{"formula": "rhombohedral actinium scandium telluride Ac3ScTe6", "sg": "R-3c", "xc": "r2SCAN+D4", "volume of the conventional unit cell (hexagonal axes, Z = 6) [Å³]": 2071, "volume per atom [Å³]": 34.52}
{"formula": "orthorhombic intermetallic SrNiAuZn2", "sg": "Cmcm", "xc": "DFT (PBEsol)", "unit cell volume (Z = 4) [Å³]": 377.9}
{"formula": "orthorhombic B2CoF2O3", "sg": "Cmc2_1", "xc": "r2SCAN+rVV10", "unit cell volume (32 atoms) [Å³]": 306.2, "volume per atom [Å³]": 9.570}
{"formula": "hexagonal lanthanum silver copper silicide La2AgCuSi2", "sg": "P-6m2", "xc": "PET-OMat-S (machine-learned potential)", "cell volume V (6 atoms) [Å³]": 136.0}